Calculated properties

HSE06 with spin–orbit coupling run on interface of Hg0.625Zn0.375S0.4375Se0.5625 with CdS (substrate: InP(001)) finished: conduction band offset of the second layer with respect to the first layer = 0.620 eV, valence band offset of the first layer with respect to the second layer = 0.677 eV, calculated Eg(first layer) = 0.795 eV, calculated Eg(second layer) = 2.09 eV
a dielectric-dependent hybrid with spin–orbit coupling run on interface of β-Ga2O3 with β-Al0.75In0.25GaO3 (substrate: β-Al0.25Ga1.75O3(−201)) finished: conduction band offset of the second layer with respect to the first layer = 0.518 eV, calculated Eg(first layer) = 5.12 eV, calculated Eg(second layer) = 5.57 eV
HSE06 with spin–orbit coupling run on In0.25Ga0.75As/Al0.6875Ga0.3125As0.75Sb0.25 on GaAs(001) finished: conduction band offset of the second layer with respect to the first layer = 0.454 eV, valence band offset of the first layer with respect to the second layer = 0.0234 eV, calculated Eg(first layer) = 0.950 eV, calculated Eg(second layer) = 1.43 eV
HSE06 with spin–orbit coupling run on interface of GaAs with Al0.6875Ga0.3125As0.5625P0.4375 (substrate: GaAs(001)) finished: conduction band offset of the second layer with respect to the first layer = 0.041 eV, valence band offset of the first layer with respect to the second layer = 0.543 eV, calculated Eg(first layer) = 1.304 eV, calculated Eg(second layer) = 1.888 eV
HSE06 with spin–orbit coupling run on interface of In0.75Ga0.25As0.625P0.375 with InP (substrate: InP(001)) finished: conduction band offset of the second layer with respect to the first layer = 0.250 eV, valence band offset of the first layer with respect to the second layer = 0.314 eV, calculated Eg(first layer) = 0.820 eV, calculated Eg(second layer) = 1.384 eV
HSE06 with spin–orbit coupling run on Al0.9375Ga0.0625As/AlAs0.25P0.75 on GaAs(001) finished: conduction band offset of the second layer with respect to the first layer = -0.384 eV, valence band offset of the first layer with respect to the second layer = 0.285 eV, calculated Eg(first layer) = 1.968 eV, calculated Eg(second layer) = 1.870 eV